Computed values

At the r2SCAN+U level, Rb2Pu3TiO12 [R-3] shows a mean Bader charge (Rb) of 0.92 e, a mean Bader charge (Pu) of 2.71 e, a mean Bader charge (Ti) of 2.42 e and a mean Bader charge (O) of -1.03 e.
According to r²SCAN, ScMg2Au [Cmcm] has a mean Bader charge (Sc) of 1.40 e and a mean Bader charge (Au) of -3.43 e.
At the r2SCAN+rVV10 level, Cs2Sr2SbP [P4mm] shows a mean Bader charge (Cs) of 0.68 e, a mean Bader charge (Sr) of 1.35 e, a mean Bader charge (Sb) of -2.00 e and a mean Bader charge (P) of -2.07 e.
According to r²SCAN, Sr2PdIn3 [Cm] has a mean Bader charge (Sr) of 1.35 e, a mean Bader charge (Pd) of -1.13 e and a mean Bader charge (In) of -0.52 e.
According to r²SCAN, SrAu3Ge2 [C2/m] has a mean Bader charge (Sr) of 1.45 e, a mean Bader charge (Au) of -0.57 e and a mean Bader charge (Ge) of 0.13 e.
According to r2SCAN+rVV10, YMnInTe3 [P21/m] has a mean Bader charge (Y) of 1.84 e, a mean Bader charge (Mn) of 0.86 e, a mean Bader charge (In) of 0.58 e and a mean Bader charge (Te) of -1.09 e.
At the r²SCAN level, Ba2Ga2O5 [Imma] shows a mean Bader charge (Ba) of 1.55 e, a mean Bader charge (Ga) of 1.90 e and a mean Bader charge (O) of -1.38 e.
At the r²SCAN level, Y6Pt2Al [Immm] shows a mean Bader charge (Y) of 1.22 e, a mean Bader charge (Pt) of -2.52 e and a mean Bader charge (Al) of -2.26 e.
At the r2SCAN+rVV10 level, Sr3InP3 [Pnma] shows a mean Bader charge (Sr) of 1.43 e, a mean Bader charge (In) of 0.71 e and a mean Bader charge (P) of -1.66 e.
According to r2SCAN+rVV10, C3H12F3N [Pnma] has a mean Bader charge (C) of 0.24 e, a mean Bader charge (H) of 0.23 e, a mean Bader charge (N) of -1.11 e and a mean Bader charge (F) of -0.80 e.
According to r²SCAN, SrAg2BS4 [I-42m] has a mean Bader charge (Ag) of 0.43 e, a mean Bader charge (Sr) of 1.56 e, a mean Bader charge (B) of 1.65 e and a mean Bader charge (S) of -1.02 e.
According to r²SCAN, CaScPt2Zn [I-4m2] has a mean Bader charge (Ca) of 1.44 e, a mean Bader charge (Sc) of 1.59 e, a mean Bader charge (Pt) of -1.57 e and a mean Bader charge (Zn) of 0.10 e.
According to r²SCAN, Ti3Rh4Au [P4/mmm] has a mean Bader charge (Ti) of 1.53 e, a mean Bader charge (Rh) of -0.97 e and a mean Bader charge (Au) of -0.70 e.
According to r²SCAN, Ca3Mg2Pd4 [C2/m] has a mean Bader charge (Ca) of 1.36 e, a mean Bader charge (Mg) of 1.37 e and a mean Bader charge (Pd) of -1.70 e.
According to r2SCAN+U, CuCoV2O7 [P1] has a mean Bader charge (Cu) of 1.27 e, a mean Bader charge (Co) of 1.51 e, a mean Bader charge (V) of 2.31 e and a mean Bader charge (O) of -1.06 e.
At the r²SCAN level, Ca2LaAgF8 [I4/mmm] shows a mean Bader charge (Ag) of 0.80 e, a mean Bader charge (Ca) of 1.71 e, a mean Bader charge (La) of 2.36 e and a mean Bader charge (F) of -0.82 e.
According to r2SCAN+rVV10, Cs2Cu2HgCl6 [C2/m] has a mean Bader charge (Cs) of 0.88 e, a mean Bader charge (Cu) of 0.61 e, a mean Bader charge (Hg) of 0.89 e and a mean Bader charge (Cl) of -0.65 e.
At the r²SCAN level, Sc2Ni3Pt3 [Pmmm] shows a mean Bader charge (Sc) of 1.63 e, a mean Bader charge (Ni) of -0.13 e and a mean Bader charge (Pt) of -0.96 e.
According to r²SCAN, ZrV [P4/nmm] has a mean Bader charge (Zr) of 0.42 e and a mean Bader charge (V) of -0.39 e.
According to r²SCAN, Zr2Pd3Al [P63/mmc] has a mean Bader charge (Zr) of 1.40 e, a mean Bader charge (Pd) of -1.39 e and a mean Bader charge (Al) of 1.35 e.
At the r2SCAN+U level, Rb4MnF6 [R-3c] shows a mean Bader charge (Rb) of 0.89 e, a mean Bader charge (Mn) of 1.61 e and a mean Bader charge (F) of -0.86 e.
At the r²SCAN level, Sc6RhAg [I4/mmm] shows a mean Bader charge (Rh) of -2.44 e and a mean Bader charge (Ag) of -1.78 e.
According to r²SCAN, LaSc2Zn6 [P6/mmm] has a mean Bader charge (La) of 1.18 e, a mean Bader charge (Sc) of 1.50 e and a mean Bader charge (Zn) of -0.70 e.
At the r²SCAN level, Ca2MnAlS5 [Cmc21] shows a mean Bader charge (Ca) of 1.54 e, a mean Bader charge (Mn) of 1.32 e, a mean Bader charge (Al) of 2.35 e and a mean Bader charge (S) of -1.35 e.